Simulation summary

According to HSE, lanthanum disulfide (LaS2) (#12) has a S-site bond distance averaged over the first neighbor shell of 2.731 Å.